Calculated properties

crystal & space group & method & resistivity ρ at 300 K [μΩ cm] \\
\hline
LaRhNiGa$_2$ & I$\bar{4}$m2 & PBEsol & 33.6 \\
Y$_2$AgGe & Amm2 & PBEsol & 50.7 \\
TiAl$_6$ & C2/m & r2SCAN & 25.5 \\
LaSiAl3 & I4mm & PBEsol & 24.4 \\